Computed values

| formula | symmetry | functional | result |
|---|---|---|---|
| CuCdGaS$_{3}$ | #8 | r²SCAN | cell volume V 247.9 Å³; number of formula units Z 2; volume per atom 20.66 Å³ |
| GeAs$_{2}$Te$_{4}$ | #12 | vdW-DF3-opt2 | cell volume V (Z = 2) 398.4 Å³ |